{"compound": "K2CuMnCl5", "space_group": "Cmc21", "method": "r2SCAN+U+rVV10", "copper electric field gradient (V_zz) [×10²¹ V/m²]": 8.25, "electric field gradient asymmetry η at the copper nucleus": 0.24, "modulus of the copper nuclear quadrupole coupling e²Qq/h [MHz]": 43.9, "highest pure quadrupole resonance frequency of copper [MHz]": 22.2, "manganese electric field gradient (V_zz) [×10²¹ V/m²]": -2.35, "electric field gradient asymmetry η at the manganese nucleus": 0.89}